Calculated properties

## Ca₂TeO₅ (C2/c)
r2SCAN results
vibrational free energy at 50 K: 67 meV/atom
vibrational free energy at 100 K: 66 meV/atom
vibrational free energy at 200 K: 57 meV/atom
vibrational free energy at 298 K: 42 meV/atom
vibrational free energy at 600 K: -42 meV/atom
vibrational free energy at 1000 K: -209 meV/atom

## Zr₂TiSn₂Se₁₀ (C2/m)
rVV10 results
cell volume per atom: 25.9 Å^3/atom

## Rh2Ir3 (I4/mmm)
r2SCAN results
DOS at EF: 1.09 per eV per atom

## non-crystalline Al–Si–Hf–O–N (18.9 at.% Al, 12.3 at.% Si, 7.3 at.% Hf, 49.2 at.% O and 12.3 at.% N)
r²SCAN+rVV10 results
remark: a learned potential made the glass; this method failed its lab check; its conductivities tend to be low
kAF (T = 300 K): 0.973 W/(m K)
thermal diffusivity coefficient at 300 K: 0.424 mm²/s

## non-crystalline La–Al–Hf–Zr–O–N (18.2 at.% La, 9.3 at.% Al, 7.6 at.% Hf, 7.2 at.% Zr, 31.1 at.% O and 26.5 at.% N)
r2SCAN results
remark: a learned potential made the glass
low-frequency dielectric constant: 22.944

## HfIn (P2₁/m), in the unit cell of NbIn
PBEsol results
electron-phonon coupling strength λ: 0.581
mean free path of electrons at 300 K: 3.539 nm

## LaSF (Pnma)
r2SCAN results
density of states effective mass for electrons: 2.7 m_0
conduction band effective density of states Nc at 300 K: 1.1e+20 cm^-3
energy separation to the next conduction band: 0.04 eV
valence-band hole effective mass: 1.6 m_0
hole DOS mass mdh: 2.5 m_0
valence band effective density of states Nv at 300 K: 1e+20 cm^-3

## TaRu₃ (Pm3̄m)
TM results
density of states within about 0.2 eV of the Fermi energy: 1.106 states/eV per atom
average Fermi velocity: 4.838 10⁵ m/s

## LiZrPd (P4/nmm)
r2SCAN results
reflectance (λ = 450 nm): 61 %
reflectance (λ = 550 nm): 56 %
reflectance (λ = 633 nm): 52 %
reflectance (λ = 650 nm): 53 %

## P-Cu₂WS₄
r2SCAN results
powder SHG coefficient: 7.48 pm/V
largest nonlinear optical coefficient d with fundamental and second harmonic polarised in the same direction: 10.2 pm/V
Miller coefficient: 0.067 pm/V

## Ca₆NiSb₂ (P6̄2m)
r²SCAN+rVV10 results
elastic stiffness constant C11: 70.4 GPa
elastic stiffness constant C12: 27.2 GPa
elastic stiffness constant C13: 22.3 GPa
elastic stiffness constant C33: 65.0 GPa
elastic stiffness constant C44: 28.7 GPa

## AuIn₂/Si(111) interface
r²SCAN with HSE06 band edges results
remark: this method failed its lab check
n-type SBH: 0.68 eV
p-type SBH: 0.44 eV

## CaLaNi4Ge2 (P-6m2)
PBEsol results
elastic stiffness c33: 117.8 GPa
elastic stiffness c44: 21.40 GPa
ν (Hill average): 0.305
longitudinal sound velocity vl (polycrystalline): 4.637 km/s
transverse wave speed cT in a polycrystalline solid: 2.458 km/s
Debye temperature ΘD from the average sound velocity: 316.0 K

## C8H4O4Sn (C2)
r2SCAN results
powder SHG coefficient: 2.39 pm/V
largest nonlinear optical coefficient d with fundamental and second harmonic polarised in the same direction: 3.99 pm/V
Miller coefficient: 0.183 pm/V

## Rb3YNp2Se6 (C2/m)
r²SCAN+rVV10 shifted to the HSE06 gap results
calculated optical absorption onset relative to Eg: 0.27 eV
direct absorption edge (α = 10 μm⁻¹): 2.30 eV
optical absorption coefficient for vertical transitions at a wavelength of 589 nm: 6.1 per μm
ideal solar cell efficiency η (thickness L = 0.5 μm, direct absorption): 20.1 %

## Mn5Co6Sb (Immm)
r2SCAN results
compression modulus: 196 GPa

## CuTa2F12 (P-1)
r²SCAN+U+rVV10 results
Ta quadrupolar coupling magnitude: 760 MHz
highest Ta NQR frequency: 148 MHz

## HfRhAgSn (F4̄3m)
MACE-MPA-0 (machine-learned potential) results
remark: without LO-TO splitting
highest optical phonon frequency at Γ: 155 cm⁻¹

## N₂S₃O₅ (100) surface (P2₁/c)
r²SCAN+rVV10 results
γ_surf: 0.15 J m-2

## HfZrCo2H6 (Amm2)
r2SCAN results
magnitude of ms(Co) with SOC: 1.09 Bohr magnetons

## Ca₂BeP₂ (Cmc2₁)
r2SCAN results
density of states effective mass for electrons: 1.4 m_0
conduction band effective density of states Nc at 300 K: 4.4e+19 cm^-3
energy separation to the next conduction band: 1.17 eV
valence-band hole effective mass: 0.39 m_0
hole DOS mass mdh: 0.52 m_0
valence band effective density of states Nv at 300 K: 9.5e+18 cm^-3

## CaTiF₆ (Fm3̄m), under uniaxial strain of -1% in the [110] direction
PBEsol results
total energy per atom referenced to zero strain: 0.187 meV/atom
uniaxial stress (tension positive): -0.344 GPa

## La₄CoIn (F4̄3m)
r²SCAN+rVV10 results
remark: the magnetic order is undecided
maximum magnetic moment on an individual atom: 0.26 Bohr magnetons
spontaneous magnetization: 0.00 T
Fermi-level spin polarization magnitude: 8 %
magnetic energy difference ΔE = E_other − EFM (lowest-energy other order): 1 meV per magnetic atom

## SrTeSe₂ (Pm)
r²SCAN+SOC results
remark: The undoped crystal's own electrons and holes change the coefficient by 10 μV/K or more up to 10¹⁸ per cm³ at 600 K and up to 10¹⁹ at 900 K, and the second set's often at heavier doping and lower temperature too. Those values, of which some even have their sign reversed, hang on the gap, and on giving electrons and holes the same relaxation time. r2SCAN usually makes a gap too narrow. HSE06 gives these bands a gap of 0.78 eV
zero-doping Seebeck coefficient at 300 K in the third most conductive principal direction: -366 μV/K
zero-doping Seebeck coefficient at 600 K in the third most conductive principal direction: -117 μV/K
zero-doping Seebeck coefficient at 900 K in the third most conductive principal direction: -38 μV/K